Calculated properties

At the r2SCAN and r2SCAN+rVV10 level, monoclinic CaGeTe$_{2}$ (No. 6) shows a refractive index with the optical electric field at polar angle 12° from the z-axis and azimuthal angle 180° from the x-axis of 3.167, a refractive index with the optical electric field at polar angle 78° from the z-axis and azimuthal angle 0° from the x-axis of 3.479 and an index of refraction for b-polarized light of 3.975. At the r2SCAN level, hexagonal YAlCO (No. 186) shows a n (E ⊥ c) of 2.703 and a n (E ∥ c) of 2.359. At the r2SCAN level, Al5As2PSe3 (Pmm2) shows a refractive index n$_{a}$ (E ∥ a) of 2.567, an index of refraction for b-polarized light of 2.552 and a n (E ∥ c) of 2.555. At the r2SCAN level, MgCu₂SiTe₄ (I4̄2m) shows a n (E ⊥ c) of 2.980 and a n (E ∥ c) of 3.156. At the r2SCAN level, trigonal InGa$_{2}$F$_{9}$ (No. 150) shows a n (E ⊥ c) of 1.486 and a n (E ∥ c) of 1.510. According to r2SCAN, La3InO6 (Cmc21) has a refractive index n$_{a}$ (E ∥ a) of 2.024, an index of refraction for b-polarized light of 2.043 and a n (E ∥ c) of 2.085. At the r2SCAN level, TlCu2TaS4 (Ama2) shows a refractive index n$_{a}$ (E ∥ a) of 2.403, an index of refraction for b-polarized light of 2.401 and a n (E ∥ c) of 2.543. At the r2SCAN level, InAsS4 (I-4) shows a n (E ⊥ c) of 2.325 and a n (E ∥ c) of 2.392.